Computed values

Q: What does r2SCAN give for Ga₄Ca₃Ge₂ (C2/m)?
A: The gallium 4s occupation number per atom is 1.1, the occupied Ga 4s band centre relative to E_F is -7.16 eV, the gallium 4p occupation number per atom is 2.6, the occupied Ga 4p band centre relative to E_F is -3.03 eV, the germanium 4s occupation number per atom is 1.3 and the occupied Ge 4s band centre relative to E_F is -9.17 eV.

Q: What does r2SCAN give for Hg₂CdO₆Se (P1̄)?
A: The mercury 5d occupation number per atom is 9.7, the VBM-referenced center of mass of the occupied Hg 5d partial DOS is -5.22 eV, the cadmium 4d occupation number per atom is 9.9, the VBM-referenced center of mass of the occupied Cd 4d partial DOS is -6.30 eV, the selenium 4p occupation number per atom is 1.4 and the VBM-referenced center of mass of the occupied Se 4p partial DOS is -5.90 eV.

Task: estimate the r2SCAN result for TlBa₇B₆O₁₈ (R3̄).
Answer: thallium 6s occupation number per atom 0.8, occupied Tl 6s band centre relative to E_F -6.04 eV, thallium 6p occupation number per atom 0.8, occupied Tl 6p band centre relative to E_F -4.12 eV, barium 5p occupation number per atom 5.9 and occupied Ba 5p band centre relative to E_F -10.53 eV

Q: What does r2SCAN give for Sn4(C2O4)(PO4)2 (P21/c)?
A: The phosphorus 3p occupation number per atom is 1.1, the VBM-referenced center of mass of the occupied P 3p partial DOS is -6.09 eV, the oxygen 2p occupation number per atom is 4.9 and the VBM-referenced center of mass of the occupied O 2p partial DOS is -4.18 eV.